Simulation summary

According to PET-OMAD-S (machine-learned potential), Sn7Si (P-43m) has a constant-pressure heat capacity (Cp) at room temperature of 191.12 J/(mol K) and a S(298.15 K) of 340.96 J/(mol K).
According to GGA-PBE, rock-salt PbSe (under an applied pressure of 8 GPa) has a constant-pressure heat capacity (Cp) at room temperature of 49.40 J/(mol K) and a S(298.15 K) of 92.66 J/(mol K). When PbSe (Fm-3m) at ambient pressure is measured, the heat capacity is 50.61 J/(mol K) (298.15 K). When PbSe (NaCl type, Fm-3m) at ambient pressure is measured, the standard entropy is 24.5 cal/(mol K) (298 K).